Calculated properties

Q: What does HSE06 give for AgYTe2 in P-3m1, No. 164?
A: The unit-cell volume is 115.3 Å³ and the number of atoms in the cell is 4.

Task: estimate the r²SCAN result for CaAl2O4 (monocalcium aluminate) in Fd-3m, No. 227.
Answer: unit-cell volume (56 atoms) 602.3 Å³

Task: estimate the LDA result for Ti3Cr3S in Cm.
Answer: conventional cell volume (Z = 2) 184.4 Å³

Task: estimate the optB88-vdW result for MoAs (molybdenum monoarsenide) in P63/mmc, No. 194.
Answer: volume of the conventional unit cell 65.51 Å³, number of atoms in the cell 4 and volume per atom 16.38 Å³